Computed values

r2SCAN+rVV10 gives Br5 Cs4 Rb1 (space group I4/mmm, tetragonal) an energy above hull of 40 meV/atom, a cohesive energy of 3.14 eV/atom and a density of 3.68 g/cm³. r²SCAN predicts that Ga2 Ge1 Na2 S6 (space group Fdd2, orthorhombic) has an energy above hull of 0.0 meV/atom, a cohesive energy of 3.64 eV/atom and a density of 2.86 g/cm³. In experiments on it, the density is 2.918 g/cm³ (orthorhombic, calculated from X-ray cell).